Calculated properties

K3B5O8(OH)2 in Fdd2 by r2SCAN shifted to the HSE06 gap => long-wavelength index of refraction 1.50, high-frequency dielectric constant 2.25, refractive index n (λ = 589 nm) 1.51, optical birefringence (λ → ∞) 0.045, Δn at 589 nm 0.046, V-number 80
CsLiNpO3 in Cmcm by r2SCAN shifted to the HSE06 gap => long-wavelength index of refraction 1.93, high-frequency dielectric constant 3.74, refractive index n (λ = 589 nm) 2.02, optical birefringence (λ → ∞) 0.284, Δn at 589 nm 0.405, V-number 10
Rb2PtBr2F4 in I4/mmm by r2SCAN shifted to the HSE06 gap => long-wavelength index of refraction 1.83, high-frequency dielectric constant 3.35, refractive index n (λ = 589 nm) 1.91, optical birefringence (λ → ∞) 0.442, Δn at 589 nm 0.576, direct absorption edge (α = 1 μm⁻¹) 3.83 eV
Cs5AgSb2 in R-3m by r2SCAN+rVV10 shifted to the HSE06 gap => long-wavelength index of refraction 2.58, high-frequency dielectric constant 6.65, refractive index n (λ = 589 nm) 3.41, optical birefringence (λ → ∞) 0.293, Δn at 589 nm 0.677, direct absorption edge (α = 1 μm⁻¹) 1.92 eV